First-principles data

We ran r2SCAN+U and HSE06 on YWO₄ in C2 and found that its low-frequency dielectric constant is 21.8.
We ran DFT (r2SCAN) on Na2SrAl4Si4O16 in Iba2 and found that its low-frequency dielectric constant is 6.3.
We ran DFT (r2SCAN) on Sr₂BiSbO₆ in C2/m and found that its low-frequency dielectric constant is 27.8.
When GdNiSb in F-43m is calculated with r2SCAN and HSE06, the low-frequency dielectric constant is 18.6.
We ran DFT (r2SCAN) on bixbyite indium(III) oxide and found that its low-frequency dielectric constant is 10.5.
When ZnGaAlS2O2 in C2 is calculated with r2SCAN+D3(BJ), the low-frequency dielectric constant is 7.8.
When α-boron is calculated with r2SCAN+D4, the low-frequency dielectric constant is 9.2. In experiments on B (phase not stated), the static permittivity is 13 (at 0.5 MHz).
When Mg2VO3(PO4) in Cm is calculated with DFT (r2SCAN), the low-frequency dielectric constant is 9.9.
We ran DFT-PBEsol on CdSnF₆ in Fm3̄m (on the lattice of CaSnF6) and found that its low-frequency dielectric constant is 5.3.
When 14H-SiC in P3m1 is calculated with DFT (r2SCAN), the low-frequency dielectric constant is 9.9. Experiment gives SiC (phase not stated) a static permittivity of 10 (300 K).
When Ba₂TbSbO₆ in Fm3̄m is calculated with DFT (r2SCAN) (remark: has imaginary modes), the low-frequency dielectric constant is 22.7.
We ran DFT (r2SCAN) on K3(B12H12)Br in R-3m and found that its low-frequency dielectric constant is 7.2.
When Hg2PCl2 in C2/m is calculated with r2SCAN and r2SCAN+rVV10, the low-frequency dielectric constant is 22.8.
We ran DFT (r2SCAN) on Ba3Sn2 in P43212 and found that its low-frequency dielectric constant is 27.9.
When cubic cadmium indium sulfide is calculated with r2SCAN0, the low-frequency dielectric constant is 11.9. Experiment gives it a static permittivity of 17.
We ran DFT (r2SCAN) on Sc₃Al₃C₂O₅ in P6₃/mmc and found that its low-frequency dielectric constant is 19.6.